crystal; symmetry; theory; germanium 4p occupation number per atom; EF-referenced center of mass of the occupied Ge 4p partial DOS [eV]
PdBaGe₂; No. 63; r2SCAN; 3.0; -2.48